Computed values

Crystal & Symmetry & Functional & Result \\
\hline
K2Mg3SiP4 & C222 & r2SCAN & cell volume 485.4 Å³; number of atoms in the cell 20 \\
CaZnCdTeO6 & R3 & CAM-B3LYP & conventional cell volume (hexagonal axes) 374.7 Å³; number of formula units Z 3 \\
Al3NP2 & Imm2 & PBEsol & unit-cell volume 197.2 Å³; number of formula units Z 2 \\
BeHg3Te4 & I-42m & LDA & volume of the conventional unit cell 475.1 Å³; number of atoms in the cell 16 \\
ZrNiBC & P4/nmm & r2SCAN & cell volume (8 atoms) 85.28 Å³ \\
TaSnSi6C4Ge4 & Amm2 & PBEsol & cell volume V (32 atoms) 505.6 Å³; volume per atom 15.80 Å³ \\
Cd4ZnSe5 & I-4m2 & r2SCAN & volume of the conventional unit cell 551.6 Å³; number of formula units Z 2 \\
CoFe2Se4 & C2/m & PET-OMat-S (machine-learned potential) & unit cell volume (Z = 2) 228.2 Å³ \\
SrCrOsO6 & P312 & r2SCAN & volume of the conventional unit cell (9 atoms) 120.4 Å³ \\
Ca2Bi2TiTa2O12 & Pc & r2SCAN & unit-cell volume (Z = 2) 484.1 Å³ \\
rock salt TiN & - & BLYP & cell volume V 79.87 Å³; number of formula units Z 4 \\
Li3Ga3SSe5 & Cm & rVV10 & unit-cell volume 553.9 Å³; number of atoms in the cell 24; volume per atom 23.08 Å³ \\
RbTlHfF6 & P312 & LDA & unit cell volume (9 atoms) 172.1 Å³ \\
Sc2PtGe & Fm-3m & r2SCAN & conventional cell volume (16 atoms) 293.4 Å³ \\
LaFeAl11 & C2/m & r2SCAN & unit cell volume 440.4 Å³; number of atoms in the cell 26 \\
Se & Cmme & HSE06+D3 & unit cell volume (8 atoms) 251.2 Å³ \\